Simulation summary

Crystal & Symmetry & Theory & Total magnetic moment per formula unit [Bohr magnetons] \\
\hline
CoFe2N & No. 20 & DFT (r2SCAN) & 0.00 \\